Calculations on Ca3Mn2S7Tl4 (P-3m1) with r²SCAN yield a unit-cell volume (16 atoms) of 396.0 Å³.
With vdW-DF, we obtain for Al5CuNi4 (P4/m) a unit cell volume of 127.4 Å³ and a number of formula units Z of 1.
Calculations on Br2CdO2Zr (P4mm) with PET-OMat-S+D3(BJ) (machine-learned potential) yield a unit cell volume (6 atoms) of 112.6 Å³.
With MEAM (force field), we obtain for Co8Cu (I4/mmm) a unit cell volume (Z = 2) of 201.6 Å³.
With PET-OMat-S (machine-learned potential), we obtain for Y3HfZn2Al6 (R3m) a unit cell volume (hexagonal axes, Z = 3) of 692.4 Å³ and a volume per atom of 19.23 Å³.
With r2SCAN+rVV10, we obtain for Ge3Se7 (P-1) a unit-cell volume of 594.4 Å³ and a number of atoms in the cell of 20.
With PET-OMat-S (machine-learned potential), we obtain for elpasolite Cl6Cs2KSc a conventional cell volume (40 atoms) of 1357 Å³ and a volume per atom of 33.93 Å³.
With HISS, we obtain for CuPtRuTa (Pmmm) a cell volume V of 56.74 Å³ and a number of formula units Z of 1.